Within HSE06, substitutional S at the Al(001)/Si(001) interface, on the Si site (1.69×10¹⁴ atoms/cm²) (remark: the contact is strongly strained; the reference site may not be converged; a lone dopant may differ; an idealized interface; the same calculation in r2SCAN failed its lab check) is found to have a segregation energy (from the interior of Si) of -2.75 eV.
a substitutional Se impurity (As or P site) at the In0.5Ga0.5P/GaAs(001) interface (1.56×10¹⁴ atoms/cm²) was studied in r²SCAN, where its segregation energy (from the interior of GaAs) equals -0.15 eV, its segregation energy (from the interior of In0.5Ga0.5P) equals 0.02 eV and its partition energy (inside In0.5Ga0.5P less inside GaAs) equals -0.18 eV.
Within HSE06, the Si0.5Ge0.5/Si(111) interface containing Li interstitials (1.95×10¹⁴ atoms/cm²) (remark: the alloy is an ordered stand-in) is found to have a segregation energy (from the interior of Si) of -0.03 eV, a segregation energy (from the interior of Si0.5Ge0.5) of 0.01 eV and a partition energy (inside Si0.5Ge0.5 less inside Si) of -0.04 eV.
Within r²SCAN, the Si0.5Ge0.5/Si(001) interface containing H interstitials (1.69×10¹⁴ atoms/cm²) (remark: the alloy is an ordered stand-in) is found to have a segregation energy (from the interior of Si) of 0.00 eV, a segregation energy (from the interior of Si0.5Ge0.5) of -0.10 eV and a partition energy (inside Si0.5Ge0.5 less inside Si) of 0.10 eV.